First-principles data

With r2SCAN+U, we obtain for Na2Al2O(BO3)2 (#149) a net moment per formula unit of 0.00 μB.